{"compound": "Na₂CdPb", "space_group": "F4̄3m, #216", "method": "r2SCAN meta-GGA", "ε2^inter(0.5 eV)": 28, "ε2^inter(0.75 eV)": 26, "ε2^inter(1 eV)": 22, "ε2^inter(1.25 eV)": 18, "ε2^inter(1.5 eV)": 16, "ε2^inter(2 eV)": 37}
{"compound": "Sc₄Zr₂N₃S₃", "space_group": "C2/c, #15", "method": "r2SCAN meta-GGA", "mean atoms-in-molecules (AIM) charge on Sc [e]": 1.69, "mean atoms-in-molecules (AIM) charge on Zr [e]": 1.78, "mean atoms-in-molecules (AIM) charge on N [e]": -2.00, "mean atoms-in-molecules (AIM) charge on S [e]": -1.44}
{"compound": "gold(111) on alumina(011̄2) (corundum type)", "method": "r2SCAN+rVV10", "remark": "this method failed a lab check: a work of adhesion's change between two substrates", "interface separation energy [J/m^2]": 0.880, "min(W_sep, 2γ_metal) [J/m^2]": 0.884, "wetting angle θ [deg]": 106, "expt.": "Au on Al2O3 (α): work of adhesion 0.53 J/m² (solid metal, hydrogen atmosphere, high temperature, contact angle)"}
{"compound": "yttrium tantalate (010)/Ag₃PSe₄(010)", "method": "r2SCAN+rVV10", "work of separation per unit area [J/m^2]": 0.400, "minimum interfacial distance [Å]": 3.18, "interface dipole potential step ΔV [eV]": 0.375}
{"compound": "BiScO₃", "space_group": "Pnma, #62", "method": "r2SCAN meta-GGA", "calculated minimum direct band gap [eV]": 3.37, "calculated band gap with SOC [eV]": 2.95}
{"compound": "lillianite (Pb₃Bi₂S₆)", "method": "r2SCAN meta-GGA", "single-crystal elastic constant C33 [GPa]": 87.9, "single-crystal elastic constant C44 [GPa]": 5.4, "single-crystal elastic constant C66 [GPa]": 34.4}
{"compound": "Ba₅SrSb₄", "space_group": "C2/m, #12", "method": "r2SCAN+rVV10", "mean atoms-in-molecules (AIM) charge on Ba [e]": 1.24, "mean atoms-in-molecules (AIM) charge on Sr [e]": 1.40, "mean atoms-in-molecules (AIM) charge on Sb [e]": -1.90}
{"compound": "Li₂GdTmF₈", "space_group": "I4̄, #82", "method": "r2SCAN meta-GGA", "absolute energy difference between the majority- and minority-spin VBMs [eV]": 0.38}
{"compound": "B2 VMn", "system": "(211) facet", "method": "r2SCAN meta-GGA", "E_vac − EF [eV]": 3.9}
{"compound": "RuBe₂", "space_group": "P6₃/mmc, #194", "method": "r2SCAN meta-GGA", "real part ε1 of the complex permittivity for 633 nm light": -7.5, "ε″(633 nm)": 32}
{"compound": "SrSnSb2O8", "space_group": "C2/m", "method": "SevenNet-l3i5 (machine-learned potential)", "remark": "without LO-TO splitting", "highest optical phonon frequency at Γ [cm-1]": 777}
{"compound": "La₂MgPt₆B", "space_group": "R3̄m, #166", "method": "r2SCAN meta-GGA", "B 2p PDOS per atom integrated over occupied states": 2.7, "occupied B 2p band center relative to the Fermi level [eV]": -5.34}
{"compound": "PtPS", "space_group": "P2₁3, #198", "method": "HSE06 hybrid DFT", "calculated VBM–CBM gap [eV]": 0.0}
{"compound": "CuInTiS4", "space_group": "Imma", "method": "r2SCAN meta-GGA", "compression modulus [GPa]": 86}
{"compound": "ScPtGaSi", "space_group": "C2/m", "method": "r2SCAN meta-GGA", "Ga 4p PDOS per atom integrated over occupied states": 2.4, "occupied Ga 4p band center relative to the Fermi level [eV]": -4.18, "Si 3p PDOS per atom integrated over occupied states": 3.0, "occupied Si 3p band center relative to the Fermi level [eV]": -4.72}
{"compound": "FrMnBr₃", "space_group": "P6₃/mmc, #194", "method": "LDA+U", "remark": "not the ground state", "compression modulus [GPa]": 20}
{"compound": "FeAl₃Si₂(110)/ruthenium aluminide (110), fit 2", "method": "r2SCAN+rVV10", "work of separation per unit area [J/m^2]": 3.67, "minimum interfacial distance [Å]": 2.34, "work function of FeAl₃Si₂ minus that of RuAl [eV]": -0.444}
{"compound": "LaCoNiAs₂", "space_group": "P4/nmm, #129", "method": "r2SCAN meta-GGA", "magnetic moment [Bohr magnetons per atom]": 0.0}
{"compound": "Mg₂LaBiO₆", "space_group": "R3, #146", "system": "R3 configuration, 62% heteroatomic pairs", "method": "DFT (PBEsol)", "volume per atom [Å³ per atom]": 13}
{"compound": "PdTeSe", "space_group": "P3m1, #156", "method": "rev-vdW-DF2", "mass per unit volume [g/cm³]": 7.82, "signed distance to the hull of all other phases (positive above) [meV/atom]": -7, "DOS(EF) [per eV per atom]": 0.47}
{"compound": "HfMoCo₄", "space_group": "F4̄3m, #216", "method": "r2SCAN meta-GGA", "unscreened plasma frequency [eV]": 2.64, "RMS Fermi velocity [×10⁵ m/s]": 1.94, "electrical resistivity times electron MFP [×10⁻¹⁶ Ω m²]": 14.7, "transport spin polarisation [%]": -47}
{"compound": "NaBiO₂", "space_group": "C2/c, #15", "method": "AFQMC on cohesion (with the RPA's size correction)", "atomisation energy per atom calculated with AFQMC [eV per atom]": 3.763, "ratio of the correlation contribution to the total cohesive energy [%]": 58}
{"compound": "Rb₂MnI₄", "space_group": "I4/mmm, #139", "system": "ε_biax = -2.25% in the (001) plane, all other strains zero", "method": "r2SCAN+rVV10", "calculated VBM–CBM gap [eV]": 2.8}
{"compound": "Pt2Zn11", "space_group": "I-43m", "method": "r2SCAN meta-GGA", "density of states at the Fermi level [per eV per atom]": 0.11}
{"compound": "MoO₃", "space_group": "Pna2₁, #33", "system": "copper interstitial", "method": "r2SCAN with HSE06 band edges", "remark": "further charges may be stable", "trap level Et − Ev (2+/3+) [eV]": 1.40, "trap level Et − Ev (+/2+) [eV]": 2.39, "trap depth Ec − Et (+/2+) [eV]": 0.69}
{"compound": "HfTiN2S", "space_group": "I4mm", "system": "-1% biaxial strain in the (001) plane", "method": "r2SCAN meta-GGA", "lowest q = 0 optical phonon frequency ν_opt (minus sign if imaginary) [cm-1]": 55.06}
{"compound": "Mg(NH3)(H5BN)2", "space_group": "P21/c", "method": "r2SCAN+rVV10", "monolayer electron affinity [eV]": 0.35, "geometric thickness of one layer (without vdW radii) [Å]": 8.24, "basal spacing of the crystal [Å]": 7.78, "nearest atom-pair distance across the interlayer gap [Å]": 2.09}
{"compound": "CsAgGa2I8", "space_group": "P-3", "method": "r2SCAN+rVV10", "principal EFG component Vzz at the Cs site [×10²¹ V/m²]": 0.29, "EFG asymmetry parameter η at the Cs site": 0.00, "abs(CQ) for Cs [MHz]": 0.024, "max. NQR freq. (Cs) [MHz]": 0.005, "principal EFG component Vzz at the Ag site [×10²¹ V/m²]": -0.68, "EFG asymmetry parameter η at the Ag site": 0.00}
{"compound": "HoCr₂Si₂", "space_group": "I4/mmm, #139", "method": "r2SCAN meta-GGA", "298 K rms displacement ⟨u_c²⟩^(1/2) of holmium atoms [Å]": 0.071, "rms displacement of Ho perpendicular to c at 298 K [Å]": 0.067, "298 K rms displacement ⟨u_c²⟩^(1/2) of chromium atoms [Å]": 0.063, "rms displacement of Cr perpendicular to c at 298 K [Å]": 0.076, "298 K rms displacement ⟨u_c²⟩^(1/2) of silicon atoms [Å]": 0.071, "rms displacement of Si perpendicular to c at 298 K [Å]": 0.074}
{"compound": "TaVMo₂", "space_group": "Pmma, #51", "method": "r2SCAN meta-GGA", "ε2^inter(3 eV)": 21, "ε2^inter(5 eV)": 17}
{"compound": "indium monosulfide (010)/RbTmO₂(101̄4), fit 3", "method": "r2SCAN+rVV10", "work of separation per unit area [J/m^2]": 0.678, "minimum interfacial distance [Å]": 2.10, "interface dipole potential step ΔV [eV]": 3.62}
{"compound": "orthorhombic MgSiN₂", "space_group": "Pna2₁, #33", "system": "neutral vacant magnesium site, in the magnesium-rich limit", "method": "r2SCAN meta-GGA", "unrelaxed formation energy E_f [eV]": 7.28, "change in total magnetic moment [μ_B]": 2}